First-principles data

crystal; symmetry; method; remark; result
LaY2Sn7; Cmmm, #65; r2SCAN meta-GGA; -; "elastic stiffness constant C44 33.3 GPa; elastic stiffness constant C55 57.3 GPa; elastic stiffness constant C66 35.2 GPa"
La6Cu6O17; C2/m; r2SCAN meta-GGA; -; "elastic stiffness constant C44 74.3 GPa; elastic stiffness constant C55 36.6 GPa; elastic stiffness constant C66 44.3 GPa; elastic stiffness constant C15 4.1 GPa; elastic stiffness constant C25 8.2 GPa; elastic stiffness constant C35 9.6 GPa"
GdAl3(BO3)4; C2, #5; r2SCAN meta-GGA; -; elastic stiffness constant C46 12.3 GPa
Sr8AuGa2; C2/m, #12; r2SCAN meta-GGA; -; "elastic stiffness constant C44 15.5 GPa; elastic stiffness constant C55 8.2 GPa; elastic stiffness constant C66 17.9 GPa; elastic stiffness constant C15 -4.2 GPa; elastic stiffness constant C25 0.2 GPa; elastic stiffness constant C35 -2.8 GPa"
Ba2Pt4Ga3Al; P-4m2; r2SCAN meta-GGA; elastically unstable; "elastic stiffness constant C11 127 GPa; elastic stiffness constant C12 61.9 GPa; elastic stiffness constant C13 76.4 GPa; elastic stiffness constant C33 101 GPa; elastic stiffness constant C44 37.0 GPa; elastic stiffness constant C66 -3.9 GPa"
Y2Zr2S7; Imm2, #44; r2SCAN meta-GGA; elastically unstable; "elastic stiffness constant C11 165 GPa; elastic stiffness constant C12 63.1 GPa; elastic stiffness constant C13 69.2 GPa; elastic stiffness constant C22 149 GPa; elastic stiffness constant C23 68.0 GPa; elastic stiffness constant C33 164 GPa"
FeGeSe; P2_1/c, #14; r2SCAN meta-GGA; -; "elastic stiffness constant C11 225 GPa; elastic stiffness constant C12 35.9 GPa; elastic stiffness constant C13 84.2 GPa; elastic stiffness constant C22 299 GPa; elastic stiffness constant C23 65.1 GPa; elastic stiffness constant C33 271 GPa"
Ba2Al3Si2; C2/m, #12; r2SCAN meta-GGA; -; elastic stiffness constant C46 -7.9 GPa
Co3Zn5; Cmmm, #65; r2SCAN meta-GGA; -; "elastic stiffness constant C11 171 GPa; elastic stiffness constant C12 120 GPa; elastic stiffness constant C13 120 GPa; elastic stiffness constant C22 167 GPa; elastic stiffness constant C23 117 GPa; elastic stiffness constant C33 171 GPa"
WSe2; P6_3mc, #186; r2SCAN+rVV10 and r2SCAN; -; "elastic stiffness constant C11 201 GPa; elastic stiffness constant C12 44.0 GPa; elastic stiffness constant C13 13.5 GPa; elastic stiffness constant C33 40.7 GPa; elastic stiffness constant C44 9.7 GPa"
Mg2Ru2Ge; P4/mbm, #127; r2SCAN meta-GGA; -; "elastic stiffness constant C11 249 GPa; elastic stiffness constant C12 159 GPa; elastic stiffness constant C13 58.5 GPa; elastic stiffness constant C33 151 GPa; elastic stiffness constant C44 44.7 GPa; elastic stiffness constant C66 44.8 GPa"
V6IrAl; Pm-3, #200; r2SCAN meta-GGA; -; "elastic stiffness constant C11 379 GPa; elastic stiffness constant C12 133 GPa; elastic stiffness constant C44 85.0 GPa"
V6CN3; R3, #146; r2SCAN meta-GGA; -; elastic stiffness constant C15 0.3 GPa
Ba2SrIn2Bi4; C2/m; r2SCAN+rVV10; -; "elastic stiffness constant C11 50.9 GPa; elastic stiffness constant C12 18.4 GPa; elastic stiffness constant C13 14.3 GPa; elastic stiffness constant C22 61.9 GPa; elastic stiffness constant C23 35.1 GPa; elastic stiffness constant C33 36.5 GPa"
YTa7O19; P-6c2, #188; r2SCAN meta-GGA; -; "elastic stiffness constant C11 282 GPa; elastic stiffness constant C12 234 GPa; elastic stiffness constant C13 98.0 GPa; elastic stiffness constant C33 389 GPa; elastic stiffness constant C44 77.1 GPa"
Pb(SCN)2; C2/c; r2SCAN+rVV10; -; "elastic stiffness constant C11 52.5 GPa; elastic stiffness constant C12 34.3 GPa; elastic stiffness constant C13 18.4 GPa; elastic stiffness constant C22 60.8 GPa; elastic stiffness constant C23 25.0 GPa; elastic stiffness constant C33 54.2 GPa"
ErMo2SbO9; C2/c, #15; r2SCAN meta-GGA; -; elastic stiffness constant C46 -0.6 GPa
YCoBN; P4/nmm, #129; r2SCAN meta-GGA; -; "elastic stiffness constant C11 335 GPa; elastic stiffness constant C12 151 GPa; elastic stiffness constant C13 133 GPa; elastic stiffness constant C33 363 GPa; elastic stiffness constant C44 121 GPa; elastic stiffness constant C66 158 GPa"
InGeTe; R-3m, #166; r2SCAN+rVV10; -; "elastic stiffness constant C11 74.8 GPa; elastic stiffness constant C12 20.5 GPa; elastic stiffness constant C13 11.4 GPa; elastic stiffness constant C33 40.9 GPa; elastic stiffness constant C44 12.3 GPa; elastic stiffness constant C14 -1.4 GPa"
Ag2NiF5; Pbam; r2SCAN+U; -; "elastic stiffness constant C11 78.4 GPa; elastic stiffness constant C12 44.3 GPa; elastic stiffness constant C13 48.7 GPa; elastic stiffness constant C22 154 GPa; elastic stiffness constant C23 83.6 GPa; elastic stiffness constant C33 147 GPa"
YAl7N8; Cm, #8; r2SCAN meta-GGA; -; "elastic stiffness constant C11 300 GPa; elastic stiffness constant C12 122 GPa; elastic stiffness constant C13 125 GPa; elastic stiffness constant C22 313 GPa; elastic stiffness constant C23 126 GPa; elastic stiffness constant C33 335 GPa"
TaNi4B2; Cmmm; r2SCAN meta-GGA; -; "elastic stiffness constant C11 371 GPa; elastic stiffness constant C12 194 GPa; elastic stiffness constant C13 226 GPa; elastic stiffness constant C22 443 GPa; elastic stiffness constant C23 197 GPa; elastic stiffness constant C33 368 GPa"
C8H10K2N2Zn; C2/c, #15; r2SCAN+rVV10; -; "elastic stiffness constant C11 14.5 GPa; elastic stiffness constant C12 6.6 GPa; elastic stiffness constant C13 8.9 GPa; elastic stiffness constant C22 18.0 GPa; elastic stiffness constant C23 9.0 GPa; elastic stiffness constant C33 18.1 GPa"
Sr2Cu3AgP4; P-4m2, #115; r2SCAN meta-GGA; -; "elastic stiffness constant C11 122 GPa; elastic stiffness constant C12 74.0 GPa; elastic stiffness constant C13 69.1 GPa; elastic stiffness constant C33 138 GPa; elastic stiffness constant C44 52.5 GPa; elastic stiffness constant C66 32.0 GPa"